Computed values

amorphous Hf0.71Al0.29O0.76N0.73 | r²SCAN+rVV10 (remark: a learned potential made the glass) | density: 8.519 g/cc | modulus of elasticity: 175.379 GPa | mean coordination of the cations: 5.453 | mean nearest-neighbour bond distance: 2.074 angstrom | formation energy: -2.582 eV atom⁻¹